Simulation summary

| compound | space group | method | density [g/cm³] | energy above competing phases [meV/atom] | cohesive energy [eV/atom] |
|---|---|---|---|---|---|
| Na2MgSnSe4 | C2/c | r²SCAN+rVV10 | 4.54 | -9 | 3.38 |